HSE06 run on diamond cubic Si [Fd-3m], C on Si's site next to Zn on Si's site finished: complex binding energy (> 0 is attractive) for (C_Si-Zn_Si) (q = 0) from C_Si (q = 0) + Zn_Si (q = 0) = 0.71 eV, complex binding energy (> 0 is attractive) for (C_Si-Zn_Si) (q = -1) from C_Si (q = 0) + Zn_Si (q = -1) = 0.67 eV, complex binding energy (> 0 is attractive) for (C_Si-Zn_Si) (q = -2) from C_Si (q = 0) + Zn_Si (q = -2) = 0.64 eV
HSE06 run on zincblende SiGe, interstitial H adjacent to a vacancy on the Ge sublattice, atomically ordered alloy (remark: v_Ge–H_i(-2) can rearrange into a lower defect; v_Ge(-3) can rearrange into a lower defect) finished: complex binding energy (> 0 is attractive) for EF at the CBM = 1.52 eV